Simulation summary

r²SCAN gives elpasolite Na2LiAlH6 a number of electrons in occupied 3p states per Al atom of 2.2, a band center ε_3p − E_VBM of occupied Al states of -3.53 eV, a number of electrons in occupied 1s states per H atom of 1.4 and a band center ε_1s − E_VBM of occupied H states of -2.78 eV. r²SCAN predicts that La2Sc4Ge3O2 (I4/mmm) has a number of electrons in occupied 5d states per La atom of 2.0, an occupied La 5d band center relative to the Fermi level of -2.04 eV, a number of electrons in occupied 4f states per La atom of 0.2, an occupied La 4f band center relative to the Fermi level of -1.63 eV, a number of electrons in occupied 3d states per Sc atom of 1.6 and an occupied Sc 3d band center relative to the Fermi level of -2.89 eV. r²SCAN gives K3TlSc2O6 (C2/m) a number of electrons in occupied 3d states per Sc atom of 1.2, a band center ε_3d − E_VBM of occupied Sc states of -1.94 eV, a number of electrons in occupied 2p states per O atom of 5.1 and a band center ε_2p − E_VBM of occupied O states of -1.39 eV. r²SCAN predicts that Ga4 Ir4 Ni5 (I4/m) has a number of electrons in occupied 3d states per Ni atom of 8.8, an occupied Ni 3d band center relative to the Fermi level of -1.94 eV, a number of electrons in occupied 5d states per Ir atom of 8.0, an occupied Ir 5d band center relative to the Fermi level of -3.40 eV, a number of electrons in occupied 4s states per Ga atom of 1.1 and an occupied Ga 4s band center relative to the Fermi level of -7.75 eV.